First-principles data

formula	space group	theory	result
B9 Ba1 Li1 O15	R-3c	HSEsol	unit cell volume (hexagonal axes, Z = 6) 1764 Å³
tetragonal potassium hyperoxide	-	rev-vdW-DF2	unit cell volume 99.60 Å³; number of formula units Z 2